First-principles data

[r²SCAN] Ca2MgAsN (space group P4/mmm): minimum magnesium–nitrogen bond distance d_min = 2.09 Å, minimum calcium–nitrogen bond distance d_min = 2.40 Å, minimum calcium–arsenic bond distance d_min = 3.18 Å
[r²SCAN] ThBa2PoO6 (space group R-3, No. 148): minimum polonium–oxygen bond distance d_min = 2.26 Å, minimum thorium–oxygen bond distance d_min = 2.30 Å, minimum barium–oxygen bond distance d_min = 2.68 Å
[r²SCAN] Rh5Mn3B2 (space group P4/mbm, No. 127): minimum rhodium–boron bond distance d_min = 2.12 Å, minimum manganese–rhodium bond distance d_min = 2.58 Å, minimum manganese–boron bond distance d_min = 2.59 Å
[r²SCAN] Pd2IrRu (space group R3m, No. 160): minimum ruthenium–iridium bond distance d_min = 2.60 Å, minimum ruthenium–palladium bond distance d_min = 2.71 Å, shortest Pd–Pd bond length = 2.74 Å
[r2SCAN+U] WTaK2O6 (space group Fm-3m, No. 225): minimum tungsten–oxygen bond distance d_min = 1.96 Å, minimum tantalum–oxygen bond distance d_min = 2.00 Å, minimum potassium–oxygen bond distance d_min = 2.80 Å
[r²SCAN] Al6Ni6La (space group Immm, No. 71): shortest Ni–Ni bond length = 2.46 Å, minimum nickel–aluminum bond distance d_min = 2.47 Å, minimum lanthanum–aluminum bond distance d_min = 2.90 Å
[r²SCAN] CuPO4 (space group Pnma): minimum phosphorus–oxygen bond distance d_min = 1.53 Å, minimum copper–oxygen bond distance d_min = 1.80 Å
[r²SCAN] Y6SbO12 (space group R-3, No. 148): minimum antimony–oxygen bond distance d_min = 2.00 Å, minimum yttrium–oxygen bond distance d_min = 2.20 Å
[r2SCAN+rVV10] OsAg3I2Br6 (space group C2/m, No. 12): minimum osmium–bromine bond distance d_min = 2.48 Å, minimum silver–iodine bond distance d_min = 2.80 Å
[r2SCAN+U+rVV10] WCs3Cl7 (space group P4/mbm, No. 127): minimum tungsten–chlorine bond distance d_min = 2.38 Å, minimum cesium–chlorine bond distance d_min = 3.42 Å
[r²SCAN] ZnAgSc2 (space group Fm-3m, No. 225): minimum scandium–silver bond distance d_min = 2.93 Å, minimum scandium–zinc bond distance d_min = 2.93 Å
[r²SCAN] Ti4C3O (space group R-3m, No. 166): minimum titanium–carbon bond distance d_min = 2.06 Å, minimum titanium–oxygen bond distance d_min = 2.25 Å